Task: estimate the Boltzmann transport at a constant relaxation time (r²SCAN's bands fitted to HSE06's, with spin-orbit coupling) result for Y2SiCl2 in P-3m1, no. 164 (temperature: 300, bands: hse06, doping: 20).
Answer: thermopower at 300 K for electron doping of 10²⁰ cm⁻³ within the constant scattering time approximation -126 μV/K, electron conductivity effective mass m*c (n = 10²⁰ cm⁻³, T = 300 K) 0.31 m_0, complexity factor Nv*K* at an electron doping level of 10²⁰ cm⁻³ and T = 300 K 6.1, power factor S²σ at optimal electron doping at 300 K for a relaxation time of 10 fs 14.5 μW/(cm K²), n-type PF_max (best axis, 300 K, τ = 10 fs) 20.3 μW/(cm K²) and n-type PF_best/PF_worst at 300 K and the optimal doping for the best axis 6.9

Task: estimate the a constant relaxation time in r²SCAN with spin-orbit coupling result for ZnRbAs in P6_3/mmc, no. 194 (temperature: 300, doping: 20).
Answer: thermopower at 300 K for electron doping of 10²⁰ cm⁻³ within the constant scattering time approximation -46 μV/K and S (p-type, 10²⁰ cm⁻³, 300 K, constant τ) 96 μV/K